Task: estimate the PBE result for Ti2HfCN2 in I4/mmm.
Answer: volume of the unit cell 128.1 Å³ and number of atoms in the cell 12

Task: estimate the r2SCAN result for Na2ScInS4 in R-3m.
Answer: unit cell volume (hexagonal axes, 24 atoms) 492.7 Å³

Q: What does PET-OMAD-S (machine-learned potential) give for cubic MgPtRhSc in F$\bar{4}$3m?
A: The volume of the conventional unit cell is 251.4 Å³ and the number of atoms in the cell is 16.

Q: What does r2SCAN give for Y2Ag3 in I4/mmm?
A: The conventional cell volume (Z = 2) is 223.2 Å³.